DFT results

MgZrRu2 (space group No. 225) | PBE | total spin moment per formula unit: 0.00 μB
CoRh2O4 (space group P21/m) | r2SCAN+U | total spin moment per formula unit: 0.00 μB